Computed values

We ran r²SCAN+rVV10 on K5I4Br (R-3m) and found that its net magnetic moment per formula unit is 0.00 μB. When CrSi₂ (Fm-3m) is calculated with AM05 (remark: another spin order may be lower), the net magnetic moment per formula unit is 2.45 μB. When Fe₂Rh₂Al (R-3m) is calculated with r2SCAN meta-GGA, the net magnetic moment per formula unit is 7.29 μB. When Sc3Sb2Se (Immm) is calculated with r2SCAN meta-GGA, the net magnetic moment per formula unit is 0.00 μB.